First-principles data

Al$_{24.8}$Zr$_{13.7}$Si$_{2.9}$O$_{35.2}$N$_{23.4}$ glass by r2SCAN+rVV10 (remark: a learned potential made the glass) => density 4.053 g/cm³, Young's modulus 157.807 GPa, mean coordination of the cations 4.870, mean bond length 1.972 Å, formation energy -2.503 eV/atom